{"compound": "B33 ZrPd", "system": "(021) surface, terminated by Pd over Zr", "method": "DFT (r2SCAN)", "outer atoms move out from slab middle (Pd) [Å]": -0.11}
{"compound": "Ti4TaC5", "space_group": "I4/m", "system": "(110) surface, ending in TiC over TiC and TaC", "method": "DFT (r2SCAN)", "outer atoms move out from slab middle (Ti) [Å]": -0.15, "outer atoms move out from slab middle (C) [Å]": -0.06}
{"compound": "Y8C3O", "space_group": "R-3m, no. 166", "system": "(0001) surface, terminated by 4 Y over C3O", "method": "r2SCAN+rVV10", "outer atoms move out from slab middle (Y) [Å]": 0.00}
{"compound": "Ti2Pt2AlSb", "space_group": "I-42d, no. 122", "system": "(101) surface, terminated by half a plane of Pt over TiSb", "method": "DFT (r2SCAN)", "outer atoms move out from slab middle (Pt) [Å]": -0.28}
{"compound": "Bi3InMo2O12", "space_group": "C2/c, no. 15", "system": "(110) surface, terminated by O over O, Mo, half a plane of O, O, O, Bi and Bi", "method": "DFT (r2SCAN)", "outer atoms move out from slab middle (O) [Å]": -0.21}
{"compound": "SnVO4", "space_group": "Cmmm, no. 65", "system": "(100) surface, terminated by O over SnVO2", "method": "r2SCAN+U", "outer atoms move out from slab middle (O) [Å]": 0.07}
{"compound": "HgCdTeSe", "space_group": "R3m", "system": "(11-20) surface, ending in HgCdTeSe over HgCdTeSe", "method": "r2SCAN+rVV10", "outer atoms move out from slab middle (Cd) [Å]": -0.73, "outer atoms move out from slab middle (Hg) [Å]": -0.45, "outer atoms move out from slab middle (Te) [Å]": 0.44, "outer atoms move out from slab middle (Se) [Å]": -0.04}
{"compound": "BaAg2SiSe4", "space_group": "I-42m", "system": "(001) surface, ending in half a plane of Ag over 2 Se", "method": "r2SCAN+rVV10", "outer atoms move out from slab middle (Ag) [Å]": -0.94}
{"compound": "sodium strontium orthoborate (NaSrBO3)", "space_group": "P21/c, no. 14", "system": "(010) surface, terminated by Na over O", "method": "DFT (r2SCAN)", "outer atoms move out from slab middle (Na) [Å]": -0.02}
{"compound": "Sr5Co2N4", "space_group": "P4/ncc, no. 130", "system": "(110) surface, terminated by half a plane of Sr over CoN2", "method": "DFT (r2SCAN)", "outer atoms move out from slab middle (Sr) [Å]": -0.28}
{"compound": "GdTe2", "space_group": "P4/nmm", "system": "(111) surface, ending in Gd over Te", "method": "r2SCAN+rVV10", "outer atoms move out from slab middle (Gd) [Å]": -0.33}
{"compound": "delafossite KCeS2", "system": "(10-14) surface, terminated by S over KCe", "method": "r2SCAN+rVV10", "outer atoms move out from slab middle (S) [Å]": -0.04}
{"compound": "Sc6CN2", "space_group": "C2/m, no. 12", "system": "(001) surface, terminated by Sc over N, Sc, Sc and C", "method": "DFT (r2SCAN)", "outer atoms move out from slab middle (Sc) [Å]": -0.05}
{"compound": "YCrS3", "space_group": "Pnma, no. 62", "system": "(100) surface, terminated by 2 S over Y", "method": "DFT (r2SCAN)", "outer atoms move out from slab middle (S) [Å]": -0.13}
{"compound": "Ti2Ge3Si", "space_group": "Pmma, no. 51", "system": "(100) surface, terminated by Ti2Ge3Si over Ti2Ge3Si", "method": "DFT (r2SCAN)", "outer atoms move out from slab middle (Ti) [Å]": -0.15, "outer atoms move out from slab middle (Si) [Å]": -0.02}
{"compound": "CaCu5-type LaNi5", "space_group": "P6/mmm", "system": "(10-11) surface, ending in half a plane of Ni over Ni and LaNi2", "method": "DFT (r2SCAN)", "outer atoms move out from slab middle (Ni) [Å]": -0.15}
{"compound": "Ag3SnSe2S2", "space_group": "C2, no. 5", "system": "(100) surface, terminated by half a plane of Ag over Se", "method": "r2SCAN+rVV10", "outer atoms move out from slab middle (Ag) [Å]": -1.36}
{"compound": "Sr2CaAg2", "space_group": "P4/mbm, no. 127", "system": "(100) surface, terminated by half a plane of Ca over Ag", "method": "DFT (r2SCAN)", "outer atoms move out from slab middle (Ca) [Å]": -0.04}
{"compound": "Ba2SrO3", "space_group": "Immm, no. 71", "system": "(001) surface, terminated by half a plane of SrO over O", "method": "DFT (r2SCAN)", "outer atoms move out from slab middle (Sr) [Å]": -0.28, "outer atoms move out from slab middle (O) [Å]": -0.32}
{"compound": "LuB2C2", "space_group": "P4/mbm, no. 127", "system": "(001) surface, terminated by half a plane of Lu over B2C2", "method": "DFT (r2SCAN)", "outer atoms move out from slab middle (Lu) [Å]": -0.11}
{"compound": "Fe2TeO6", "space_group": "P42/mnm", "system": "(110) surface, ending in 3 O over Fe4Te2O6", "method": "r2SCAN+U", "outer atoms move out from slab middle (O) [Å]": 0.03}
{"compound": "LaPd2Si2", "space_group": "I4/mmm, no. 139", "system": "(103) surface, terminated by Pd over Si", "method": "DFT (r2SCAN)", "outer atoms move out from slab middle (Pd) [Å]": -0.32}
{"compound": "BaMg2P2", "space_group": "I4/mmm", "system": "(001) surface, ending in half a plane of Ba over P", "method": "DFT (r2SCAN)", "outer atoms move out from slab middle (Ba) [Å]": -0.62}
{"compound": "SrZrO3", "space_group": "Pnma", "system": "(100) surface, ending in 2 O over SrO", "method": "DFT (r2SCAN)", "outer atoms move out from slab middle (O) [Å]": -0.33}
{"compound": "TbPdGa2", "space_group": "Cmcm, no. 63", "system": "(001) surface, terminated by Ga over TbPd", "method": "DFT (r2SCAN)", "outer atoms move out from slab middle (Ga) [Å]": -0.26}
{"compound": "B1 yttrium mononitride", "system": "(100) surface, terminated by YN over YN", "method": "DFT (r2SCAN)", "outer atoms move out from slab middle (Y) [Å]": -0.06, "outer atoms move out from slab middle (N) [Å]": -0.11}
{"compound": "strontium hexafluorozirconate (SrZrF6)", "space_group": "Cmme, no. 67", "system": "(110) surface, terminated by F over F and F", "method": "DFT (r2SCAN)", "outer atoms move out from slab middle (F) [Å]": 0.04}
{"compound": "Ag4MnSb2S6", "space_group": "P21/c, no. 14", "system": "(001) surface, terminated by S over Sb", "method": "DFT (r2SCAN)", "outer atoms move out from slab middle (S) [Å]": -0.15}
{"compound": "C15 ZrMo2", "space_group": "Fd-3m", "system": "(111) surface, ending in half a plane of Mo over Zr", "method": "DFT (r2SCAN)", "outer atoms move out from slab middle (Mo) [Å]": -0.33}
{"compound": "CePt", "space_group": "Cmcm", "system": "(001) surface, ending in CePt over CePt", "method": "DFT (r2SCAN)", "outer atoms move out from slab middle (Ce) [Å]": -0.06, "outer atoms move out from slab middle (Pt) [Å]": -0.18}
{"compound": "Tl4S3", "space_group": "P21/c, no. 14", "system": "(100) surface, terminated by S over 2 Tl", "method": "r2SCAN+rVV10", "outer atoms move out from slab middle (S) [Å]": -0.06}
{"compound": "LaScNi2Ga2", "space_group": "P-3m1", "system": "(0001) surface, ending in half a plane of La over NiGa", "method": "DFT (r2SCAN)", "outer atoms move out from slab middle (La) [Å]": -0.41}